First-principles data

## LaRu2Al10 [Cmcm]
r2SCAN results
volume-normalised absorption cross-section of a small spherical particle in water over 400–700 nm: 9.5 μm²/μm³
volume-normalised absorption cross-section of a small spherical particle in water over 700–1350 nm: 3.1 μm²/μm³

## Ni2Te3 [R-3m]
r2SCAN+rVV10 results
volume-normalised absorption cross-section of a small spherical particle in water over 400–700 nm: 23 μm²/μm³
volume-normalised absorption cross-section of a small spherical particle in water over 700–1350 nm: 4.0 μm²/μm³

## HfPd2Au4 [C2/m]
r2SCAN results
volume-normalised absorption cross-section of a small spherical particle in water over 400–700 nm: 14 μm²/μm³
volume-normalised absorption cross-section of a small spherical particle in water over 700–1350 nm: 5.2 μm²/μm³

## Y5HgSe4 [I4/m]
r2SCAN+rVV10 results
volume-normalised absorption cross-section of a small spherical particle in water over 400–700 nm: 28 μm²/μm³
volume-normalised absorption cross-section of a small spherical particle in water over 700–1350 nm: 7.6 μm²/μm³

## WRu2Pt [P4/mmm]
r2SCAN results
volume-normalised absorption cross-section of a small spherical particle in water over 400–700 nm: 6.9 μm²/μm³
volume-normalised absorption cross-section of a small spherical particle in water over 700–1350 nm: 2.2 μm²/μm³

## Pd2NiAl [Fm-3m]
r2SCAN results
volume-normalised absorption cross-section of a small spherical particle in water over 400–700 nm: 17 μm²/μm³
volume-normalised absorption cross-section of a small spherical particle in water over 700–1350 nm: 7.3 μm²/μm³

## Sc2ZrSnN [P4/mmm]
r2SCAN results
volume-normalised absorption cross-section of a small spherical particle in water over 400–700 nm: 17 μm²/μm³
volume-normalised absorption cross-section of a small spherical particle in water over 700–1350 nm: 6.0 μm²/μm³

## Ca2LaGeN [P4/mmm]
r2SCAN results
volume-normalised absorption cross-section of a small spherical particle in water over 400–700 nm: 10 μm²/μm³
volume-normalised absorption cross-section of a small spherical particle in water over 700–1350 nm: 4.5 μm²/μm³

## ZrCuP [I4/mmm]
r2SCAN results
volume-normalised absorption cross-section of a small spherical particle in water over 400–700 nm: 14 μm²/μm³
volume-normalised absorption cross-section of a small spherical particle in water over 700–1350 nm: 7.2 μm²/μm³

## MnZn2Al [P4/mmm]
r2SCAN results
volume-normalised absorption cross-section of a small spherical particle in water over 400–700 nm: 18 μm²/μm³
volume-normalised absorption cross-section of a small spherical particle in water over 700–1350 nm: 6.1 μm²/μm³

## Ag4In3 [I4/mmm]
r2SCAN results
volume-normalised absorption cross-section of a small spherical particle in water over 400–700 nm: 9.0 μm²/μm³
volume-normalised absorption cross-section of a small spherical particle in water over 700–1350 nm: 2.5 μm²/μm³

## Zr3PtN [Cmcm]
r2SCAN results
volume-normalised absorption cross-section of a small spherical particle in water over 400–700 nm: 19 μm²/μm³
volume-normalised absorption cross-section of a small spherical particle in water over 700–1350 nm: 4.9 μm²/μm³

## TiRhCuZn [F-43m]
r2SCAN results
volume-normalised absorption cross-section of a small spherical particle in water over 400–700 nm: 11 μm²/μm³
volume-normalised absorption cross-section of a small spherical particle in water over 700–1350 nm: 6.3 μm²/μm³

## SrRhAg [Imma]
r2SCAN results
volume-normalised absorption cross-section of a small spherical particle in water over 400–700 nm: 20 μm²/μm³
volume-normalised absorption cross-section of a small spherical particle in water over 700–1350 nm: 5.0 μm²/μm³

## BaCuMgTe3 [Cmcm]
r2SCAN+rVV10 results
volume-normalised absorption cross-section of a small spherical particle in water over 400–700 nm: 2.4 μm²/μm³
volume-normalised absorption cross-section of a small spherical particle in water over 700–1350 nm: 15 μm²/μm³

## NbMo2B4 [Immm]
r2SCAN results
volume-normalised absorption cross-section of a small spherical particle in water over 400–700 nm: 17 μm²/μm³
volume-normalised absorption cross-section of a small spherical particle in water over 700–1350 nm: 3.1 μm²/μm³

## Y3Au4Al2 [Amm2]
r2SCAN results
volume-normalised absorption cross-section of a small spherical particle in water over 400–700 nm: 19 μm²/μm³
volume-normalised absorption cross-section of a small spherical particle in water over 700–1350 nm: 6.2 μm²/μm³

## Pd8Sn2Sb [Immm]
r2SCAN results
volume-normalised absorption cross-section of a small spherical particle in water over 400–700 nm: 23 μm²/μm³
volume-normalised absorption cross-section of a small spherical particle in water over 700–1350 nm: 5.1 μm²/μm³

## VRuRhIr [Pmmm]
r2SCAN results
volume-normalised absorption cross-section of a small spherical particle in water over 400–700 nm: 5.7 μm²/μm³
volume-normalised absorption cross-section of a small spherical particle in water over 700–1350 nm: 2.3 μm²/μm³

## La4SnSb2 [I-42d]
r2SCAN+rVV10 results
volume-normalised absorption cross-section of a small spherical particle in water over 400–700 nm: 14 μm²/μm³
volume-normalised absorption cross-section of a small spherical particle in water over 700–1350 nm: 7.8 μm²/μm³

## Sc2PdAl [P4/mmm]
r2SCAN results
volume-normalised absorption cross-section of a small spherical particle in water over 400–700 nm: 21 μm²/μm³
volume-normalised absorption cross-section of a small spherical particle in water over 700–1350 nm: 7.3 μm²/μm³

## SmCu2In [Fm-3m]
r2SCAN results
volume-normalised absorption cross-section of a small spherical particle in water over 400–700 nm: 16 μm²/μm³
volume-normalised absorption cross-section of a small spherical particle in water over 700–1350 nm: 7.2 μm²/μm³

## HfNbSn [P4/nmm]
r2SCAN results
volume-normalised absorption cross-section of a small spherical particle in water over 400–700 nm: 13 μm²/μm³
volume-normalised absorption cross-section of a small spherical particle in water over 700–1350 nm: 5.3 μm²/μm³

## NiAgSb2 [P-3m1]
r2SCAN results
volume-normalised absorption cross-section of a small spherical particle in water over 400–700 nm: 15 μm²/μm³
volume-normalised absorption cross-section of a small spherical particle in water over 700–1350 nm: 3.8 μm²/μm³

## FeNiCu [Imm2]
r2SCAN results
volume-normalised absorption cross-section of a small spherical particle in water over 400–700 nm: 14 μm²/μm³
volume-normalised absorption cross-section of a small spherical particle in water over 700–1350 nm: 5.5 μm²/μm³

## Ca2La2Pt3 [R-3m]
r2SCAN results
volume-normalised absorption cross-section of a small spherical particle in water over 400–700 nm: 21 μm²/μm³
volume-normalised absorption cross-section of a small spherical particle in water over 700–1350 nm: 9.1 μm²/μm³

## CaPd3Si2 [Imma]
r2SCAN results
volume-normalised absorption cross-section of a small spherical particle in water over 400–700 nm: 21 μm²/μm³
volume-normalised absorption cross-section of a small spherical particle in water over 700–1350 nm: 8.3 μm²/μm³

## ZrNi4Al3 [R-3m]
r2SCAN results
volume-normalised absorption cross-section of a small spherical particle in water over 400–700 nm: 22 μm²/μm³
volume-normalised absorption cross-section of a small spherical particle in water over 700–1350 nm: 6.3 μm²/μm³

## Zn3Al5 [P-1]
r2SCAN results
volume-normalised absorption cross-section of a small spherical particle in water over 400–700 nm: 3.2 μm²/μm³
volume-normalised absorption cross-section of a small spherical particle in water over 700–1350 nm: 0.94 μm²/μm³

## Mg3NbPd12 [P4/mmm]
r2SCAN results
volume-normalised absorption cross-section of a small spherical particle in water over 400–700 nm: 14 μm²/μm³
volume-normalised absorption cross-section of a small spherical particle in water over 700–1350 nm: 4.3 μm²/μm³

## Sr3Pd7Zn2 [R-3m]
r2SCAN results
volume-normalised absorption cross-section of a small spherical particle in water over 400–700 nm: 19 μm²/μm³
volume-normalised absorption cross-section of a small spherical particle in water over 700–1350 nm: 5.2 μm²/μm³

## Nb2Ru5GaB2 [P4/mbm]
r2SCAN results
volume-normalised absorption cross-section of a small spherical particle in water over 400–700 nm: 7.9 μm²/μm³
volume-normalised absorption cross-section of a small spherical particle in water over 700–1350 nm: 3.4 μm²/μm³